First-principles data

* Li3NiIn2O6 in C2/m, No. 12: r2SCAN+U net spin moment 0.00 μB per atom
* Na3LiMn2O6 in C2/m, No. 12: r2SCAN+U net spin moment 0.50 μB per atom
* FeTi2(PO4)3 in R-3c, No. 167: r2SCAN+U net spin moment 0.28 μB per atom
* ScHfSb in P4/nmm, No. 129: r2SCAN meta-GGA net spin moment 0.00 μB per atom
* RbNpPo2 in R-3m, No. 166: r2SCAN+rVV10 net spin moment 0.00 μB per atom
* VS2 in R-3m, No. 166, on the lattice of TaS2: DFT-LDA net spin moment 0.29 μB per atom
* KNa3Ga4Te8 in C2: r2SCAN+rVV10 net spin moment 0.00 μB per atom
* ScTi2GaN in P4/mmm: r2SCAN meta-GGA net spin moment 0.09 μB per atom
* TiFeSi in Pnma, No. 62: r2SCAN meta-GGA net spin moment 0.66 μB per atom
* MnGa12 in Im-3, No. 204: r2SCAN meta-GGA net spin moment 0.22 μB per atom
* Cr2Mn3Ga in P4/mmm, No. 123: r2SCAN meta-GGA net spin moment 0.82 μB per atom
* WCl4 in C2/m, No. 12: vdW-DF-cx net spin moment 0.00 μB per atom
* Y2MgC in P63/mmc, No. 194: r2SCAN meta-GGA net spin moment 0.00 μB per atom
* CsAlI4 in Pnma, No. 62: r2SCAN+rVV10 net spin moment 0.00 μB per atom
* Nb6InSn in Pm-3, No. 200: GGA-PBEsol net spin moment 0.00 μB per atom
* Tl3Fe2Se4 in C2/m, No. 12: r2SCAN+rVV10 net spin moment 0.00 μB per atom
* Ti6O7 in P-1, No. 2: r2SCAN+U net spin moment 0.00 μB per atom
* CrNiSe2 in P-31m, No. 162: PBEsol+SOC (remark: not the ground state) net spin moment 0.71 μB per atom
* Cs2N2Cl in C2/m, No. 12: vdW-DF3-opt2 (remark: the magnetic order is undecided) net spin moment 0.03 μB per atom
* La3Al2TiO9 in C2/m, No. 12: r2SCAN+U net spin moment 0.00 μB per atom
* Hf32CuC28S8 in P3m1, No. 156: GGA-PBEsol net spin moment 0.00 μB per atom
* Ir4Au5Ni in P4/mmm, No. 123: DFT-LDA net spin moment 0.08 μB per atom
* Ni6GaSb in P4/mmm, No. 123: r2SCAN meta-GGA net spin moment 0.00 μB per atom
* Tl2Ti2O5 in C2/m, No. 12: r2SCAN meta-GGA net spin moment 0.00 μB per atom